Computed values

Q: What does r²SCAN+U give for LiMgMnMoO₄ in I4̄m2, #119?
A: The maximum local magnetic moment is 4.15 μB, the μ_0M_s is 0.00 T and the energy by which FM order is favored over the best competing order is -139 meV per magnetic atom.

Task: estimate the DFT (r2SCAN) result for Cr₅B in I4̄m2, #119.
Answer: maximum local magnetic moment 2.45 μB, μ_0M_s 0.00 T and spin polarization ratio at the Fermi energy (absolute value) 0.00 %

Task: estimate the DFT (r2SCAN) result for Y2IrO6 in P21/c.
Answer: maximum local magnetic moment 1.14 μB, μ_0M_s 0.00 T and energy by which FM order is favored over the best competing order -30 meV per magnetic atom

Q: What does DFT (r2SCAN) give for Bi₈Ni₁₂O₃₇ in P23, #195?
A: The maximum local magnetic moment is 0.11 μB, the μ_0M_s is 0.04 T, the spin polarization ratio at the Fermi energy (absolute value) is 59 % and the energy by which FM order is favored over the best competing order is 24 meV per magnetic atom.